Computed values

r²SCAN gives orthorhombic DyCrB4 in Pbam, #55 a maximum atomic-sphere spin moment excluding 4f moments of 1.64 μ_B and an altermagnetic stabilisation energy, min E_other − min EAM of -203 meV per magnetic atom.
r²SCAN gives 193Ir Mössbauer spectroscopy of rhombohedral Sc4Ir2ZnGa in R-3m, #166 an isomer shift at Ir nuclei with respect to a metallic Ir absorber of 1.72 mm/s.
r2SCAN+U predicts that monoclinic Mg4Mn5Te3O18 in C2/c, #15 has a maximum on-site magnetic moment of 4.12 μ_B, a μ0M of 0.00 T and an energy gain of the FM state over the most stable alternative spin configuration of -15 meV per magnetic atom.
r²SCAN gives AgGa in R-3m an Ag–Ga nearest-neighbor distance of 2.78 Å.
r²SCAN gives tetragonal PdAl4Si in I41/amd, #141 a Pd–Al nearest-neighbor distance of 2.53 Å and an Al–Si nearest-neighbor distance of 2.60 Å.
r²SCAN predicts that rhombohedral LaMgPd4Zn2 in R-3m, #166 has an Im ε_inter at ħω = 0.5 eV of 93, an Im ε_inter at ħω = 0.75 eV of 71, an Im ε_inter at ħω = 1 eV of 40, an Im ε_inter at ħω = 1.25 eV of 22, an Im ε_inter at ħω = 1.5 eV of 19 and an Im ε_inter at ħω = 2 eV of 11.
r²SCAN predicts that the (100) facet of cubic HoAu in Pm-3m, #221 (a half-occupied layer of Au termination above Ho) has an isotropic surface stress f (tensile positive) of 0.4 N/m.
r²SCAN predicts that half-Heusler LiAlSn in F-43m has an electron effective mass of 0.40 m₀.
r²SCAN gives RbLiP2O6 in Fdd2 an energy separation between the two highest valence bands of 0.00 eV.
r2SCAN+rVV10 gives orthorhombic CsRb3I4 in Cmmm, #65 a mean atoms-in-molecules (AIM) basin volume for Cs of 41.2 Å³, a mean atoms-in-molecules (AIM) basin volume for Rb of 31.3 Å³ and a mean atoms-in-molecules (AIM) basin volume for I of 64.5 Å³.
r²SCAN predicts that w-BN in P63mc has an electron polaron coupling constant α of 0.465, an e⁻ polaron binding energy of 75 meV, a polaron mass for electrons of 0.45 m₀, a hole Fröhlich coupling constant of 0.662, a hole-polaron binding energy Eb of 107 meV and a polaron mass for holes of 1.0 m₀.
HSE06 gives monoclinic Cs2InTiI6 in C2/m, #12 a largest sphere-integrated Ti moment magnitude of 0.94 μ_B.
r²SCAN gives Zr5IrCu4 in P4/mmm a volume of 17.4 Å³ per atom.
SevenNet-l3i5 (machine-learned potential) gives VPt4 in I4/m a VRH shear modulus G of 65.86 GPa, a Hill Young's modulus EH of 181.1 GPa, a C11 of 321.2 GPa, a C12 of 193.6 GPa, a C13 of 212.2 GPa and a C33 of 289.6 GPa.
rev-vdW-DF2 predicts that monoclinic Cu2GeS3 has an isotropic shear modulus of 32.5 GPa, a polycrystalline Young's modulus E of 85.4 GPa, an orientation-averaged Poisson's ratio of 0.312, a C11 of 132 GPa, a C12 of 52.8 GPa and a C13 of 45.4 GPa.
r²SCAN predicts that monoclinic Zn4O(PO4)2 in P21, #4 has an E above hull of 8 meV/atom, an atomization energy per atom of 4.61 eV/atom and a ρ_calc of 4.68 g cm⁻³.
HSE06 with spin–orbit coupling gives valence-band holes in rhombohedral Sc2SiS in R-3m, #166 a S at carrier concentration 1e+18 cm⁻³ and T = 600 K of -8 uV/K, a S at carrier concentration 1e+19 cm⁻³ and T = 600 K of -8 uV/K, a S at carrier concentration 1e+20 cm⁻³ and T = 600 K of -8 uV/K and a S at carrier concentration 1e+21 cm⁻³ and T = 600 K of -5 uV/K.
r²SCAN gives CuV3O8 in P-1 (at 300 K) a frequency at 50% cumulative lattice thermal conductivity of 64 1/cm and a frequency at 90% cumulative lattice thermal conductivity of 217 1/cm.
r²SCAN predicts that double perovskite Sr2CuOsO6 has a calculated band-gap energy of 0.00 eV.
r²SCAN gives La3Cu2In in P4/mmm a Vzz(Cu) of 0.44 ×10²¹ V/m², a (Vxx − Vyy)/Vzz at the Cu site of 0.00, a Cu quadrupolar coupling magnitude of 2.33 MHz, a highest zero-field quadrupole resonance frequency of the Cu nuclei of 1.17 MHz, a Vzz(In) of -10.2 ×10²¹ V/m² and a (Vxx − Vyy)/Vzz at the In site of 0.00.
r²SCAN predicts that tetragonal CdPt4PdSb in P4/mmm, #123 has a volume of 17.4 Å³ per atom.
r²SCAN predicts that rhombohedral Li4SrSb2 in R-3m, #166 has a volume of 23.3 Å³ per atom.
HSE06 predicts that triclinic Ti2TaMoC3 in P1, #1 (remark: doubtful: it includes the strain energy of another functional's geometry) has a ΔE relative to the P-1 ordered structure (80% unlike pairs) of -10.48 meV/atom.
r2SCAN+rVV10 predicts that La(0001) (P63/mmc)/AgAlTe2(101) (I-42d) has a minimum distance across the interface d_min of 2.99 Å and an interfacial dipole energy of -0.79 eV.
OFR2 gives a neutral Pt vacancy in TiPtAl in P63/mmc (36-atom cell) a DOS within ~0.4 eV of EF of 0.744 states/eV per atom.
LDA predicts that a neutral Sb vacancy (site 2 of 2) in ScBiSb2Te6 in Cm (30-atom cell) has a calculated largest spacing between adjacent energy levels near the Fermi level of 0.504 eV and a calculated E_gap (HOMO-LUMO) of 0.000 eV.
r²SCAN predicts that trigonal TiVGaC in P-3m1, #164 has a volume of 12.7 Å³ per atom.
Experimentally, MoBr3 (phase not stated) has a formation enthalpy of -284 kJ/mol, or -0.736 eV/atom (298 K). revTPSS gives orthorhombic MoBr3 in Pmmn, #59 (remark: it relaxed far from the starting structure) a formation energy of -0.61 eV/atom.
HSE06 gives rhombohedral Ca4AuInPb2 in R-3m, #166 a bandgap calculated with spin–orbit coupling (SOC) of 0.00 eV.
r²SCAN gives orthorhombic BeRuSi in Fmm2, #42 a lattice parameter a of 4.187 Å, a b lattice parameter of 4.188 Å, a lattice parameter c of 7.622 Å, a ρ_calc of 6.867 g cm⁻³, an average nearest-neighbour interatomic distance of 2.439 Å and a Ru–neighbour distance averaged over the 10 closest atoms of 2.468 Å.
HSE06 predicts that the gallium-titanium pair (GaZr–TiZr) in m-ZrO2 (remark: a level of Ga_Zr–Ti_Zr may be missing) has a (-/0) charge transition level above the VBM of 0.83 eV, a (-/0) charge transition level below the CBM of 4.38 eV, a (2-/-) charge transition level above the VBM of 3.95 eV, a (2-/-) charge transition level below the CBM of 1.26 eV and a (3-/2-) charge transition level above the VBM of 5.17 eV.
r2SCAN with spin–orbit coupling predicts that valence-band holes in monoclinic Si(PO4)(OH) in C2/c, #15 has a S at carrier concentration 1e+18 cm⁻³ and T = 300 K of 662 uV/K, a S at carrier concentration 1e+19 cm⁻³ and T = 300 K of 464 uV/K, a S at carrier concentration 1e+20 cm⁻³ and T = 300 K of 270 uV/K and a S at carrier concentration 1e+21 cm⁻³ and T = 300 K of 108 uV/K.